r²SCAN run on YIr2Al2 (P4/nmm) finished: interband ε2 (3 eV) = 15, interband ε2 (5 eV) = 5.9
r²SCAN run on Ba2AuGa4Ge3 (P-4m2) finished: interband ε2 (3 eV) = 16, interband ε2 (5 eV) = 6.4
r²SCAN run on Pd7SbTe2 (I4/mmm) finished: interband ε2 (0.5 eV) = 63, interband ε2 (0.75 eV) = 59, interband ε2 (1 eV) = 35, interband ε2 (1.25 eV) = 18, interband ε2 (1.5 eV) = 12, interband ε2 (2 eV) = 7.7
r²SCAN run on Y3Ni2Si4 (C2/m, no. 12) finished: interband ε2 (3 eV) = 13, interband ε2 (5 eV) = 9.6
r²SCAN run on La2MgIr4As3 (P-4m2) finished: interband ε2 (3 eV) = 15, interband ε2 (5 eV) = 9.2
r²SCAN run on MgAg5Al2 (I4/mmm, no. 139) finished: interband ε2 (0.5 eV) = 20, interband ε2 (0.75 eV) = 12, interband ε2 (1 eV) = 5.5, interband ε2 (1.25 eV) = 12, interband ε2 (1.5 eV) = 14, interband ε2 (2 eV) = 20
r²SCAN run on Hf2MnPd (P4/mmm, no. 123) finished: interband ε2 (3 eV) = 19, interband ε2 (5 eV) = 11
r²SCAN run on Y3GeSe2 (P-3m1, no. 164) finished: interband ε2 (0.5 eV) = 3.5, interband ε2 (0.75 eV) = 1.8, interband ε2 (1 eV) = 4.9, interband ε2 (1.25 eV) = 5.9, interband ε2 (1.5 eV) = 5.6, interband ε2 (2 eV) = 8.5
r²SCAN run on La2Ni4RhGe3 (P-4m2, no. 115) finished: interband ε2 (3 eV) = 11, interband ε2 (5 eV) = 7.9
r²SCAN run on SrAu2InGa (P4/nmm) finished: interband ε2 (3 eV) = 5.1, interband ε2 (5 eV) = 5.7
r²SCAN run on Ti3Ru4Zn (R-3m) finished: interband ε2 (3 eV) = 29, interband ε2 (5 eV) = 12
r²SCAN run on Ba2Bi2O5 (P4/mmm) finished: interband ε2 (0.5 eV) = 0.06, interband ε2 (0.75 eV) = 1.6, interband ε2 (1 eV) = 1.1, interband ε2 (1.25 eV) = 0.94, interband ε2 (1.5 eV) = 0.97, interband ε2 (2 eV) = 3.5